DFT results

La3PdGa10 (Pmmm) was studied in r2SCAN, where its energy above hull equals 0.0 meV/atom, its cohesive energy equals 3.87 eV/atom, its states at Fermi level equals 0.32 per eV per atom, its unenhanced Sommerfeld coefficient equals 10.5 mJ/(mol K²) and its density equals 6.90 g/cm³.
Within PBEsol+DMFT, TiZnIn2 (P4/mmm) (on the lattice of ScZnIn2) is found to have an electronic heat capacity coefficient γ of 4.560 mJ/(mol K²).
Within PBEsol+DMFT, orthorhombic ZrNiGe (Pnma) (+3% strain along the [100] axis, no transverse cell relaxation) is found to have an electronic heat capacity coefficient γ of 1.797 mJ/(mol K²).
Within r2SCAN, monoclinic Fe3CoGa (Cm) is found to have an energy above hull of 57 meV/atom, a cohesive energy of 4.43 eV/atom, a states at Fermi level of 0.44 per eV per atom, an unenhanced Sommerfeld coefficient of 5.25 mJ/(mol K²) and a density of 8.23 g/cm³.
Within r2SCAN+rVV10, NaAcPo2 (R-3m) is found to have an isochoric heat capacity (50 K) of 64.8 J/(mol K), an isochoric heat capacity (100 K) of 88.4 J/(mol K), an isochoric heat capacity (200 K) of 96.8 J/(mol K), an isochoric heat capacity (298 K) of 98.4 J/(mol K), an isochoric heat capacity (600 K) of 99.6 J/(mol K) and an isochoric heat capacity (1000 K) of 99.6 J/(mol K).
Within r2SCAN, Rh5In3 (Cmmm) is found to have an energy above hull of 70 meV/atom, a cohesive energy of 4.62 eV/atom, a states at Fermi level of 0.66 per eV per atom, an unenhanced Sommerfeld coefficient of 12.40 mJ/(mol K²) and a density of 11.26 g/cm³.
K2AuBi (Cmcm) was studied in PBEsol, where its lowest optical phonon at the zone centre (negative if imaginary) equals 18.97 cm⁻¹, its mean linear thermal expansion coefficient at 300 K equals 34.86 10⁻⁶/K, its mean Grüneisen parameter at 300 K equals 1.356, its heat capacity at constant pressure at 300 K equals 102.48 J/(mol K) and its entropy at 298.15 K equals 212.84 J/(mol K).
TiNiSi-type LaPtSn was studied in r2SCAN, where its isochoric heat capacity (50 K) equals 40.8 J/(mol K), its isochoric heat capacity (100 K) equals 62.1 J/(mol K), its isochoric heat capacity (200 K) equals 71.4 J/(mol K), its isochoric heat capacity (298 K) equals 73.2 J/(mol K), its isochoric heat capacity (600 K) equals 74.4 J/(mol K) and its isochoric heat capacity (1000 K) equals 74.7 J/(mol K).
Within r2SCAN, tetragonal EuMg2Si2 (I4/mmm) is found to have an energy above hull of 6 meV/atom, a cohesive energy of 3.40 eV/atom, a states at Fermi level of 0.41 per eV per atom, an unenhanced Sommerfeld coefficient of 4.85 mJ/(mol K²) and a density of 3.97 g/cm³.
Within r2SCAN, Heusler Ni2ZrGa (Fm-3m) is found to have a vibrational entropy (50 K) of 18.4 J/(mol K), a vibrational entropy (100 K) of 53.6 J/(mol K), a vibrational entropy (200 K) of 109.6 J/(mol K), a vibrational entropy (298 K) of 146.8 J/(mol K), a vibrational entropy (600 K) of 214.8 J/(mol K) and a vibrational entropy (1000 K) of 265.2 J/(mol K).
orthorhombic K2Be(C2O4)2 (Pnma) was studied in r2SCAN, where its isochoric heat capacity (50 K) equals 58 J/(mol K), its isochoric heat capacity (100 K) equals 117 J/(mol K), its isochoric heat capacity (200 K) equals 182 J/(mol K), its isochoric heat capacity (298 K) equals 225 J/(mol K), its isochoric heat capacity (600 K) equals 302 J/(mol K) and its isochoric heat capacity (1000 K) equals 340 J/(mol K).
V4W2Zn3C3 (C2/c) was studied in r2SCAN, where its energy above hull equals 99 meV/atom, its cohesive energy equals 5.44 eV/atom, its states at Fermi level equals 0.41 per eV per atom, its unenhanced Sommerfeld coefficient equals 11.6 mJ/(mol K²), its density equals 9.10 g/cm³ and its formation energy with spin-orbit coupling equals -0.273 eV/atom.
Within r2SCAN, TiSi5C6 (P3m1) is found to have a lowest optical phonon at the zone centre (negative if imaginary) of 94.64 cm⁻¹, a mean linear thermal expansion coefficient at 300 K of 1.795 10⁻⁶/K, a mean Grüneisen parameter at 300 K of 0.524, a heat capacity at constant pressure at 300 K of 171.5 J/(mol K) and an entropy at 298.15 K of 128.3 J/(mol K).
Ba2SrBiO6 (R-3) was studied in r2SCAN, where its energy above hull equals 67 meV/atom, its cohesive energy equals 4.70 eV/atom, its states at Fermi level equals 0.58 per eV per atom, its unenhanced Sommerfeld coefficient equals 13.7 mJ/(mol K²), its density equals 6.42 g/cm³ and its formation energy with spin-orbit coupling equals -2.138 eV/atom.
orthorhombic PrScO3 was studied in r2SCAN, where its isochoric heat capacity (50 K) equals 15.0 J/(mol K), its isochoric heat capacity (100 K) equals 40.5 J/(mol K), its isochoric heat capacity (200 K) equals 80.5 J/(mol K), its isochoric heat capacity (298 K) equals 100.0 J/(mol K), its isochoric heat capacity (600 K) equals 117.5 J/(mol K) and its isochoric heat capacity (1000 K) equals 122.0 J/(mol K).
Within r2SCAN, Zn2AlCr3S8 (R-3m) is found to have an isochoric heat capacity (50 K) of 43 J/(mol K), an isochoric heat capacity (100 K) of 141 J/(mol K), an isochoric heat capacity (200 K) of 262 J/(mol K), an isochoric heat capacity (298 K) of 305 J/(mol K), an isochoric heat capacity (600 K) of 337 J/(mol K) and an isochoric heat capacity (1000 K) of 344 J/(mol K).
Within PBEsol+DMFT, orthorhombic TiV2C2 (Immm) is found to have an electronic heat capacity coefficient γ of 4.985 mJ/(mol K²).
Within r2SCAN, orthorhombic Sc2MgIn (Cmcm) is found to have an energy above hull of 0.0 meV/atom, a cohesive energy of 3.40 eV/atom, a states at Fermi level of 0.59 per eV per atom, an unenhanced Sommerfeld coefficient of 5.52 mJ/(mol K²) and a density of 4.24 g/cm³.
Zr70Cu30 metallic glass was studied in r2SCAN (remark: a learned potential made the glass), where its states at Fermi level equals 0.97 per eV per atom and its bare Sommerfeld coefficient equals 2.8 ×10⁻⁴ k_B/K per atom.
Within r2SCAN, Ti4GaC3 MAX phase is found to have a vibrational entropy (50 K) of 6.4 J/(mol K), a vibrational entropy (100 K) of 27.2 J/(mol K), a vibrational entropy (200 K) of 82.4 J/(mol K), a vibrational entropy (298 K) of 133.6 J/(mol K), a vibrational entropy (600 K) of 251.2 J/(mol K) and a vibrational entropy (1000 K) of 347.2 J/(mol K).
Within PBEsol+DMFT, HfMoSn (I4/mmm) is found to have an electronic heat capacity coefficient γ of 6.225 mJ/(mol K²).
tetragonal AuNpN (P4/nmm) was studied in r2SCAN, where its energy above hull equals 0.0 meV/atom, its cohesive energy equals 5.33 eV/atom, its states at Fermi level equals 0.43 per eV per atom, its unenhanced Sommerfeld coefficient equals 3.03 mJ/(mol K²), its density equals 13.66 g/cm³ and its formation energy with spin-orbit coupling equals -1.141 eV/atom.
Within r2SCAN+U, rhombohedral Co2InSnO6 (R3) is found to have an isochoric heat capacity (50 K) of 21 J/(mol K), an isochoric heat capacity (100 K) of 67 J/(mol K), an isochoric heat capacity (200 K) of 145 J/(mol K), an isochoric heat capacity (298 K) of 188 J/(mol K), an isochoric heat capacity (600 K) of 231 J/(mol K) and an isochoric heat capacity (1000 K) of 242 J/(mol K).
amorphous Hf57Ti23La20 oxide was studied in r2SCAN+rVV10 (remark: a learned potential made the glass), where its vibrational entropy at 300 K equals 2.48 k_B per atom and its zero-point energy equals 66.2 meV/atom.
Within r2SCAN+rVV10, orthorhombic Mg4In3Bi4 (Immm) is found to have an energy above hull of 76 meV/atom, a cohesive energy of 2.43 eV/atom, a states at Fermi level of 0.32 per eV per atom, an unenhanced Sommerfeld coefficient of 8.2 mJ/(mol K²), a density of 6.91 g/cm³ and a formation energy with spin-orbit coupling of -0.105 eV/atom.
Within r2SCAN, Mg6AlBi (Amm2) is found to have an energy above hull of 117 meV/atom, a cohesive energy of 2.01 eV/atom, a states at Fermi level of 0.33 per eV per atom, an unenhanced Sommerfeld coefficient of 6.16 mJ/(mol K²), a density of 3.50 g/cm³ and a formation energy with spin-orbit coupling of 0.022 eV/atom.
Within r2SCAN, monoclinic Sr4MgRh (C2/c) is found to have an energy above hull of 82 meV/atom, a cohesive energy of 2.50 eV/atom, a states at Fermi level of 0.71 per eV per atom, an unenhanced Sommerfeld coefficient of 9.96 mJ/(mol K²) and a density of 3.49 g/cm³.
orthorhombic Ta2Mn3Al (Cmmm) (ε_biax = -2.4% in the (001) plane) was studied in PBEsol+DMFT, where its electronic heat capacity coefficient γ equals 33.012 mJ/(mol K²).
Within r2SCAN, cubic Nb6SnTe (Pm-3) is found to have an energy above hull of 0.0 meV/atom, a cohesive energy of 5.79 eV/atom, a states at Fermi level of 0.32 per eV per atom, an unenhanced Sommerfeld coefficient of 6.08 mJ/(mol K²), a density of 9.05 g/cm³ and a formation energy with spin-orbit coupling of -0.273 eV/atom.
amorphous Ta59Y22Al19 oxide was studied in r2SCAN+rVV10 (remark: a learned potential made the glass), where its vibrational entropy at 300 K equals 2.35 k_B per atom and its zero-point energy equals 72.9 meV/atom.
Within r2SCAN, tetragonal LaZrCu2 (P4/mmm) is found to have an energy above hull of 73 meV/atom, a cohesive energy of 4.44 eV/atom, a states at Fermi level of 0.86 per eV per atom, an unenhanced Sommerfeld coefficient of 8.12 mJ/(mol K²) and a density of 7.27 g/cm³.
Within PBEsol+DMFT, Hf2TaVS4Se4 (C2/m) is found to have an electronic heat capacity coefficient γ of 71.30 mJ/(mol K²).